Calculated properties

CuAu-ordered In0.5Al0.5As (space group P-4m2, no. 115), temperature: 300 / Boltzmann equation in r2SCAN+rVV10 / mean phonon thermal conductivity κph at 300 K calculated using r2SCAN with van der Waals corrections 24.7 W/m·K / 300 K lattice thermal conductivity (LTC) in the lowest-κ direction from r2SCAN Boltzmann transport calculations 20.08 W/m·K / max/min LTC anisotropy at 300 K (DFT-r2SCAN + BTE) 1.34 / r2SCAN BTE mode-averaged phonon linewidth normalized by frequency at 300 K 0.47 % / off-diagonal fraction κOD/κL at 300 K (BTE, r2SCAN) 0.16 %